crystal	space group	system	method	result	lab value
cubic VW	Pm-3m, cubic	1/1 SL	DFT (PBEsol)	average DOS within approximately ±0.4 eV of the Fermi level 0.868 states/eV per atom; Drude plasma energy ħω_p averaged over directions 7.885 eV; direction-averaged resistivity scaling figure of merit (ρ0λ) 5.927 10⁻¹⁶ Ω m²	-
PtZn2Al	P63/mmc	Si substituting for Al, 1 in 8	HSE06 hybrid DFT	average DOS within approximately ±0.4 eV of the Fermi level 0.168 states/eV per atom	-
orthorhombic HfTaPt2Si2	Pmn21, orthorhombic	-	r2SCAN+SOC	average DOS within approximately ±0.4 eV of the Fermi level 0.431 states/eV per atom; mixing energy relative to HfPtSi and TaPtSi in the Pnma structure 9.587 meV per atom	-
rhombohedral MnNi3	R-3m, rhombohedral	-	HSE12	average DOS within approximately ±0.4 eV of the Fermi level 0.348 states/eV per atom; spin polarization around the Fermi energy -45.61 %; highest spin magnetic moment among all atomic sites 4.013 μB	MnNi3 (Pm-3m): ordered moment = 3.18 μB (powder, for Mn, ordered, W = 0.905, neutron diffraction)
ScAg2In	Fm-3m	Cu substituting for Ag, 1 in 16	r2SCAN meta-GGA	average DOS within approximately ±0.4 eV of the Fermi level 0.370 states/eV per atom	-
trigonal Ni5AuIn9	P31m, trigonal	-	BEEF-vdW	average DOS within approximately ±0.4 eV of the Fermi level 0.304 states/eV per atom	-
triclinic In4N2PAs	P1, triclinic	-	OFR2	average DOS within approximately ±0.4 eV of the Fermi level 0.140 states/eV per atom	-
monoclinic Y6P5As	C2/m, monoclinic	neutral argon interstitial (Ar_i), 36 atoms per supercell	r2SCAN meta-GGA	average DOS within approximately ±0.4 eV of the Fermi level 0.078 states/eV per atom	-